First-principles data

Compound & Space group & Theory & Remark & Result \\
\hline
Tl24Hg7CdBr40 & I-4m2 & HSEsol & - & unit cell volume (144 atoms) 4563 Å³; volume per atom 31.69 Å³ \\
WMoSTe2Se & Pm & HSE06+D3 & - & unit cell volume 134.9 Å³; number of atoms in the cell 6; volume per atom 22.48 Å³ \\
Ba3Fe2PbO9 & P-3m1 & GGA-PBEsol & not the ground state & unit cell volume (15 atoms) 196.1 Å³; volume per atom 13.08 Å³ \\
Ba2CaTi3O9 & Cmmm & rigid-ion Morse (force field) & - & unit cell volume (30 atoms) 370.6 Å³; volume per atom 12.35 Å³ \\